| compound | space group | case | theory | remark | result |
|---|---|---|---|---|---|
| BaWO4 (barium tungstate) | I41/amd, tetragonal | - | r²SCAN | - | Fröhlich polaron constant α of conduction electrons 4.03; e⁻ polaron binding energy 160 meV; polaronic electron mass 2.6 m_e; effective LO phonon energy ħω_LO 38 meV |
| R-3m LaCuO2(01-12) deposited on P4/nmm NaMgAs(001) | - | - | r²SCAN+rVV10 with HSE06 band edges | - | valence band discontinuity ΔE_v (positive if higher in LaCuO2) -1.88 eV; conduction band discontinuity ΔE_c (positive if higher in LaCuO2) 0.182 eV |
| Fm-3m NaI(100)/P-4m2 CdZnTe2(100) [zincblende (110)] interface, coincidence cell 3 | - | - | r²SCAN+rVV10 | - | work of separation W_sep 0.167 J m⁻²; shortest interatomic distance across the interface 3.17 Å; dipole potential step across the interface -0.498 eV |
| MoGaAl | P1, triclinic | - | r²SCAN | - | number of 3p electrons per aluminum atom in filled states 2.0; band center ε_3p − E_F of occupied Al states -3.84 eV |
| TiFeNiAl | F-43m, cubic | - | r²SCAN | - | volume per atom 12 Å^3/atom |
| Ti2B | Fm-3m, cubic | - | r²SCAN | - | shear modulus 62 GPa; Young's modulus (Y) 162 GPa |
| CuCoPtS4 | Imma, orthorhombic | - | r²SCAN | - | hole effective mass along the a axis 1.9 m_e; hole effective mass along b 3.1 m_e; hole effective mass along the c axis 3.6 m_e |
| Sr2PtSn6 | Amm2, orthorhombic | - | r²SCAN | - | small-sphere absorption in water over the 400–700 nm range 21 μm²/μm³; small-sphere absorption in water over the 700–1350 nm range 4.9 μm²/μm³ |
| Ca4PdO6 | R-3c, rhombohedral | - | r²SCAN | - | ab-plane hole mass 3.4 m_e; hole effective mass along the c axis 3.9 m_e |
| CaGa2Se2S2 | Cccm, orthorhombic | 300 K | r²SCAN | - | phonon frequency below which 50% of the heat is carried for a grain size of 100 nm 63 cm-1; phonon frequency below which 90% of the heat is carried for a grain size of 100 nm 257 cm-1 |
| Cu3HfTe4 | P-43m, cubic | - | r²SCAN+rVV10 | - | plasma frequency ω_p 2.57 eV; RMS Fermi velocity 3.16 ×10⁵ m/s; electrical resistivity times electron MFP 24.4 ×10⁻¹⁶ Ω m² |
| LaAl2C2 | P-3m1, trigonal | - | HSE06 | - | lowest optical-branch frequency at the BZ center (negative for an imaginary mode) 181.2 cm-1 |
| YFeIrSi2 | I-4m2, tetragonal | - | r²SCAN | - | theoretical density 8.27 g cm⁻³ |
| Li8CuN3 | C2/m, monoclinic | - | r²SCAN | - | copper electric field gradient (V_zz) -12.5 ×10²¹ V/m²; quadrupole asymmetry parameter for copper 0.01; unsigned quadrupole coupling constant (QCC) of Cu 66.4 MHz; position of the highest-frequency peak in the copper NQR spectrum 33.2 MHz |
| ScHf2NbCo8 | R3m, rhombohedral | - | r²SCAN | - | volume per atom 13 Å^3/atom |
| LaRhHg | Cmcm | - | r²SCAN | - | bare conduction-electron plasma energy E_p 3.51 eV; smallest principal value of unscreened ħω_p 3.14 eV; position of the lowest plasmon resonance 11.16 eV; −Re(ε)/Im(ε) at a wavelength of 633 nm 0.07; fraction of incident sunlight absorbed by an opaque specimen 42 %; fraction of daylight transmitted by a 10-nm-thick film 26 % |
| Ba2CoRhO6 | I4/mmm | - | r²SCAN+U | - | λ_dip (reflectance) 480 nm; reflectance at the dip minimum 14 % |
| BeHg3SeTe3 | Amm2, orthorhombic | - | GGA-PBEsol | - | bulk modulus K 47 GPa |
| C8H26Br6O4S4Te | P-1, triclinic | - | r²SCAN+rVV10 shifted to the HSE06 gap | - | refractive index at 37° from [001] at a wavelength of 589 nm 2.01; real part of the refractive index at 589 nm with the electric field 33° off the b axis 2.05; refractive index at 589 nm in a direction 18° from the a axis 2.06 |
| V2Fe2Co2GeSi | P-4m2, tetragonal | - | r²SCAN | - | volume per atom 11 Å^3/atom |
| BaLa2ZnS5 | I4/mcm, tetragonal | (102)-oriented surface | r²SCAN+rVV10 | - | VBM depth below vacuum 5.1 eV |
| GaS | R-3m | - | rVV10 | - | lowest optical-branch frequency at the BZ center (negative for an imaginary mode) 71.06 cm-1 |
| Gd3Y5O12 | P1 | interstitial N | r²SCAN | with one O atom pushed out of its site | interstitial nitrogen binding energy -3.67 eV; ΔV on adding one N atom 6.8 Å^3 |
| C6H16N2O10Te2V2 | P-1, triclinic | n-type carriers | HSE06 with spin–orbit coupling | - | Seebeck coefficient α for a doping density of 1e+18/cm³ at 900 K -746 μV K⁻¹; Seebeck coefficient α for a doping density of 1e+19/cm³ at 900 K -548 μV K⁻¹; Seebeck coefficient α for a doping density of 1e+20/cm³ at 900 K -349 μV K⁻¹; Seebeck coefficient α for a doping density of 1e+21/cm³ at 900 K -144 μV K⁻¹ |